DFT results

Mg4 Mn1 Te5 (I$\bar{4}$) was studied in r²SCAN+rVV10, where its elastic stiffness constant C$_{16}$ equals 5.1 GPa.
Ge2 Rh2 Y1 (I4/mmm) was studied in r2SCAN, where its elastic stiffness constant C$_{11}$ equals 226 GPa, its elastic stiffness constant C$_{12}$ equals 110 GPa, its elastic stiffness constant C$_{13}$ equals 102 GPa, its elastic stiffness constant C$_{33}$ equals 228 GPa, its elastic stiffness constant C$_{44}$ equals 71.1 GPa and its elastic stiffness constant C$_{66}$ equals 99.9 GPa.